- Mg14FeVO16 [Pmmm]: r2SCAN+U density 3.87 g/cm³, energy above competing phases 31 meV/atom
- Sr2N (strontium subnitride) [R-3m]: r2SCAN+rVV10 density 3.57 g/cm³, energy above competing phases -94 meV/atom, cohesive energy 3.62 eV/atom, states at Fermi level 0.29 per eV per atom; vs lab value: density 3.547 g/cm³ (X-ray)
- MgNiZrO4 [P2_1/c]: r2SCAN+U density 5.18 g/cm³, energy above competing phases 51 meV/atom
- Sc2Te2Se [C2/c]: r2SCAN+rVV10 density 5.03 g/cm³, energy above competing phases 21 meV/atom, cohesive energy 4.83 eV/atom
- HfFeZn2 [R-3m]: r²SCAN density 9.92 g/cm³, energy above competing phases 154 meV/atom, cohesive energy 3.57 eV/atom, states at Fermi level 0.57 per eV per atom
- Hf5AgSn3 [P6_3/mcm]: GGA-PBEsol density 12.19 g/cm³, energy above competing phases 7 meV/atom, states at Fermi level 0.70 per eV per atom
- amorphous InSnGaOx (In:Sn:Ga = 51:36:13): r2SCAN+rVV10 (remark: a learned potential made the glass) density 6.541 g/cm³, Young's modulus 117.378 GPa, mean coordination of the cations 5.596, mean bond length 2.093 Å, formation energy -1.803 eV/atom
- MgTe (magnesium telluride) [Fm-3m]: r²SCAN density 4.79 g/cm³, cohesive energy 2.98 eV/atom; vs lab value: MgTe (phase not stated): density 3.86 g/cm³ (hexagonal), cohesive energy 132 kcal/mol, or 2.86 eV per atom (four-coordinate structure)
- amorphous Ni0.71Nb0.29: r²SCAN (remark: a learned potential made the glass) density 9.020 g/cm³, formation energy -0.121 eV/atom
- EuZn2Si2 [I4/mmm]: r²SCAN density 6.19 g/cm³
- TiVSb [Pmmn]: r²SCAN density 6.82 g/cm³
- V3AuC2 [P-3m1]: r²SCAN density 9.16 g/cm³, energy above competing phases 26 meV/atom, cohesive energy 5.95 eV/atom, states at Fermi level 0.52 per eV per atom
- Hg2Cd2TeS3 [C2]: r2SCAN+rVV10 density 6.43 g/cm³, energy above competing phases 62 meV/atom, cohesive energy 2.42 eV/atom
- C15b ZrCu5: r²SCAN density 8.56 g/cm³, energy above competing phases 0 meV/atom, cohesive energy 4.32 eV/atom, states at Fermi level 0.63 per eV per atom
- TaBe2C2 [P-3m1]: r²SCAN density 8.66 g/cm³, energy above competing phases 62 meV/atom, cohesive energy 6.54 eV/atom, states at Fermi level 0.19 per eV per atom
- Lu2Si4CN6 [P2_1/c]: r²SCAN density 6.25 g/cm³, energy above competing phases -27 meV/atom, cohesive energy 6.28 eV/atom
- Ca2CuSe3 [Cmc2_1]: r²SCAN density 4.41 g/cm³, energy above competing phases 30 meV/atom, cohesive energy 4.20 eV/atom, states at Fermi level 0.22 per eV per atom
- γ-germanium monotelluride, ISPIN = 1: r2SCAN+rVV10 density 6.20 g/cm³, cohesive energy 3.29 eV/atom; vs lab value: GeTe (R3m): density 6.14 g/cm³, cohesive energy 589 kJ/mol (heats of formation)
- Sr2Pd4SnSb3 [P-4m2]: r²SCAN density 7.73 g/cm³
- amorphous silicon aluminum lanthanum oxynitride (Si0.52Al0.34La0.14O1.509N0.168): r2SCAN+rVV10 (remark: a learned potential made the glass) density 3.26 g/cm³
- TaV6Al [Amm2]: r²SCAN density 7.51 g/cm³
- Ba2Ag2Cu2Se3S [Cm]: HSE density 6.119 g/cm³, mean distance to the nearest neighbour 2.549 Å, lattice constant a 14.04 Å, lattice constant b 6.014 Å, lattice constant c 5.698 Å, β of the conventional cell 90.19 °
- orthorhombic Naples yellow [Ima2]: r²SCAN density 8.24 g/cm³, energy above competing phases 4 meV/atom, cohesive energy 4.29 eV/atom
- NiZn2 [Cmcm]: r²SCAN density 8.56 g/cm³, energy above competing phases 31 meV/atom, cohesive energy 2.72 eV/atom, states at Fermi level 0.29 per eV per atom